With r²SCAN, we obtain for RbMoO3 (Pm-3m) a calculated density of 6.11 g/cm^3, an E_hull (compound itself excluded from the hull) of 101 meV atom⁻¹, an atomisation energy per atom of 5.10 eV atom⁻¹ and a DOS at the Fermi level of 0.22 per eV per atom.
Calculations on Fe2(C2O4)(HPO4)2·4H2O (P2_1/c) with r2SCAN+U yield a calculated density of 2.48 g/cm^3 and an E_hull (compound itself excluded from the hull) of 22 meV atom⁻¹.
Calculations on barium cuprate (C2) with r2SCAN+U+rVV10 yield a calculated density of 5.42 g/cm^3 and an E_hull (compound itself excluded from the hull) of 286 meV atom⁻¹.
Calculations on glassy aluminum silicon strontium hafnium oxynitride (Si/(Al+Si+Sr+Hf) = 0.28, Sr/(Al+Si+Sr+Hf) = 0.2, Hf/(Al+Si+Sr+Hf) = 0.14, N/(N+O) = 0.22) with r2SCAN+rVV10 (remark: a learned potential made the glass) yield a mass density (ρ) of 4.200 g/cm^3, a modulus of elasticity in tension of 97.901 GPa, an average coordination number of the cations of 4.824, an average bond distance of 2.049 Å and an energy of formation from the elements of -2.803 eV atom⁻¹.